Computed values

Calculations on GeHfO3 [R3m] with G0W0+BSE yield an Eb^exc of the direct-exciton ground state of 0.387 eV, an E_opt (first bright exciton) of 5.176 eV and a refractive index at 589 nm including excitonic effects of 2.144.

With DFT (r2SCAN), we obtain for ScAu [P21/m] an unscreened intraband plasma energy of 3.95 eV, a lowest principal unscreened plasma frequency of 3.19 eV, a lowest plasmon energy ħω_pl of 12.11 eV, a −ε′/ε″ (633 nm) of 0.57, a fraction of incident sunlight absorbed by an opaque specimen of 40 % and a T_vis of a 10 nm film of 38 %.

Calculations on orthorhombic C12H4N4S3 [Pna21] (at 4.5 GPa) with r2SCAN+D3(BJ) yield a lowest zone-center optical phonon frequency (negative if imaginary) of 31.20 1/cm.

With DFT (r2SCAN), we obtain for hexagonal Au2NbVS4 (10-11) [P-6m2] (half a plane of S termination above S and V) a vacuum work function of 4.68 eV.

Calculations on beta-NaFeO2-type ZnGeN2 (at 600 K) with DFT (r2SCAN) yield an a-axis phonon thermal conductivity κph of 27 W/(m K), a b-direction phonon thermal conductivity kph of 28 W/(m K) and a lattice thermal conductivity along the c axis of 28 W/(m K).

Calculations on orthorhombic CsMgAgSe2 [Cmme] with SevenNet-0 (machine-learned potential) yield a lowest zone-center optical phonon frequency (negative if imaginary) of 22.91 1/cm.

Calculations on α-ThSi2-type LaGe2 (103) (Ge termination above LaGe) with DFT (r2SCAN) yield an outward displacement of the outermost Ge atoms relative to the slab centre of -0.27 Å.

With DFT (r2SCAN), we obtain for tetragonal W3Pt2Ni [P4/mmm] a cell volume per atom of 14.5 Å3/atom.

Calculations on cubic Ag3Ge5P6 [I-43m] (temperature: 900, bands: hse06, carriers: electrons, doping: 19) with AMSET without the carriers' screening of phonons (r2SCAN's bands fitted to HSE06's, with spin-orbit coupling) yield a thermoelectric power from AMSET for 10¹⁹ electrons/cm³ at 900 K of -384 uV/K, an n-type PF_max at 900 K calculated with AMSET of 81.6 μW/(cm K²), a peak n-type thermoelectric power factor S²σ at 900 K along the most favorable axis, from AMSET of 81.6 μW/(cm K²), an n-type power factor anisotropy at 900 K (AMSET, best-axis peak over worst-axis value at the same doping) of 1.0 and a peak n-type ZT at 900 K with an assumed lattice thermal conductivity of 2.89.

With r2SCAN+U, we obtain for monoclinic Na2MgMn2O6 [C2/m] an electron DOS effective mass of 2.5 mₑ, a conduction-band effective DOS at 300 K of 9.7e+19 cm^-3, a splitting between the lowest CB and the next like-spin CB of 0.30 eV, a spin splitting between the conduction band edges of 0.88 eV, an effective hole mass of 4.4 mₑ and a valence band DOS mass of 2.6 mₑ.

Calculations on monoclinic Sr3IrZn3 [C2/m] with DFT (r2SCAN) yield an elastic stiffness constant C46 of 1.3 GPa.

With PBEsol+DMFT, we obtain for monoclinic Rh4Ni [C2/m] a highest long-lived on-site d-electron moment in the paramagnetic (PM) phase of 0.289 μ_B, a maximum instantaneous local moment of a d shell of 1.313 μ_B and a quasiparticle mass enhancement 1/Z of 1.432.

With r2SCAN with HSE06 band edges, we obtain for a V_Rb center in monoclinic RbGaCr2O8 [C2/m] a zero-phonon line (ZPL) for electron capture at q = 0 of 2.67 eV, a Franck–Condon shift for electron capture at charge 0 of 0.89 eV, a mean phonon energy Eph for capture of an electron by the 0 charge state of 67 meV, a lower-bound estimate of the Huang–Rhys parameter S for electron trapping in charge state 0 of 13.4, a classical electron capture barrier ΔEb (initial charge 0) of 0.88 eV and a photoluminescence peak energy for radiative recombination of a conduction-band electron with the defect in charge state 0 of 1.78 eV.

With DFT (r2SCAN), we obtain for orthorhombic BaPd2In3 [Cmcm] an ε′(633 nm) of -3.7 and an absorptive part ε2 of the complex permittivity for 633 nm light of 16.

With r2SCAN+rVV10, we obtain for tetragonal BiGa2Te4 [I4/m] a ⟨V_Bader⟩(Bi) of 36.0 Å³, a ⟨V_Bader⟩(Ga) of 16.8 Å³ and a ⟨V_Bader⟩(Te) of 39.5 Å³.

With DFT (r2SCAN), we obtain for trigonal K3Ca2HgF9 [P-3m1] an energy above the ground-state hull of 49 meV/atom, a cohesive energy of the solid of 4.17 eV/atom, a calculated density of 3.57 g/cc and a formation energy per atom including spin-orbit coupling of -3.160 eV/atom.